Calculated properties

formula  space group  system  method  Drude plasma frequency [eV]
cubic SrCaPt  F4̄3m, no. 216  wavelength: 633, thickness: 10  PBEsol, from the optical spectrum  2.05
CaBe2Ge2-type ThNi₂P₂  -  -  r2SCAN, from the optical spectrum  3.24
orthorhombic YBC  Cmcm, no. 63  -  r2SCAN, from the optical spectrum  3.72
hexagonal Y₄NiCu₃Si₄  P6̄m2, no. 187  wavelength: 633, thickness: 10  PBEsol, from the optical spectrum  2.79
hexagonal LiPd  P6̄m2, no. 187  wavelength: 633, thickness: 10  r2SCAN, from the optical spectrum  6.31
Sr2TaTcO6  Fm-3m  wavelength: 633, thickness: 10  PBEsol, from the optical spectrum  3.13
Ca2MgAl2  Immm  -  r2SCAN, from the optical spectrum  4.54
tetragonal Mo₃Si₄  I4/mmm, no. 139  -  r2SCAN, from the optical spectrum  2.43
orthorhombic Sc₃ZnC₄  Immm, no. 71  wavelength: 633, thickness: 10  PBE, from the optical spectrum  2.84
tetragonal BaNiSn₃  I4mm, no. 107  -  r2SCAN, from the optical spectrum  4.17
hexagonal Mg₂PtGe  P6₃/mmc, no. 194  -  r2SCAN, from the optical spectrum  4.10
tetragonal CsNa₂MgP  P4/nmm, no. 129  -  r2SCAN+rVV10, from the optical spectrum  2.99
KInCl  P4/nmm  -  r2SCAN+rVV10, from the optical spectrum  4.78
hexagonal Ca₄Ga₃Si₅  P6̄m2, no. 187  -  r2SCAN, from the optical spectrum  4.36
hexagonal CaGaSi  P6̄m2, no. 187  -  r2SCAN, from the optical spectrum  4.50
orthorhombic ordered Rb₀.₅K₀.₅Au₂  Cmcm, no. 63  -  r2SCAN+rVV10, from the optical spectrum  4.53